Simulation summary

TiIrSi (space group Pnma) | r2SCAN | unit cell volume: 173.5 Å³ | number of atoms in the cell: 12
Ga3AlNAs3 (space group Amm2) | PBEsol | unit cell volume: 313.4 Å³ | number of atoms in the cell: 16
NaBa2AsTe (space group P4/nmm) | r²SCAN+rVV10 | unit cell volume (10 atoms): 352.0 Å³
CaFe2Ni3 (space group P6/mmm) | r2SCAN | unit cell volume (6 atoms): 85.02 Å³